At the r2SCAN meta-GGA level, Pb5Sb2OTe (P4/mmm) shows a unit cell volume (Z = 1) of 273.9 Å³ and a volume per atom of 30.43 Å³.
At the DFT (PBEsol) level, the Ti-Cu-Sn compound TiCuSn (P6_3mc) shows a unit cell volume (6 atoms) of 98.26 Å³.